{"formula": "W₂SSe₃", "sg": "P-6m2, no. 187", "xc": "SevenNet-l3i5+D3(BJ) (machine-learned potential)", "conventional cell volume [Å³]": 231.4, "number of atoms in the cell": 12, "volume per atom [Å³]": 19.28}
{"formula": "Cs2Mg3SnP4", "sg": "Cm", "xc": "r2SCAN", "conventional cell volume (Z = 2) [Å³]": 561.2, "volume per atom [Å³]": 28.06}